## Cu7Pt4 in #2
r2SCAN meta-GGA results
convex hull distance ΔE_hull: 40 meV atom⁻¹
energy of cohesion: 4.67 eV atom⁻¹
electronic DOS g(EF): 0.47 per eV per atom
unrenormalized Sommerfeld coefficient γ0: 12.1 mJ/(mol K²)
mass per unit volume: 14.15 g cm⁻³
ΔEf with SOC: -0.123 eV atom⁻¹

## Ir4NiLa2Si3 in #115
r2SCAN meta-GGA results
convex hull distance ΔE_hull: 54 meV atom⁻¹
energy of cohesion: 6.45 eV atom⁻¹
electronic DOS g(EF): 0.50 per eV per atom
unrenormalized Sommerfeld coefficient γ0: 11.7 mJ/(mol K²)
mass per unit volume: 11.32 g cm⁻³
ΔEf with SOC: -0.942 eV atom⁻¹